First-principles data

Formula	Space group	Theory	Result
Cd4SSe2Te	P3m1	DFT (LDA)	cell volume (8 atoms) 223.3 Å³
LiIn2BiSe2	I-4m2	PET-OMAD-S (machine-learned potential)	cell volume (Z = 2) 353.7 Å³; volume per atom 29.47 Å³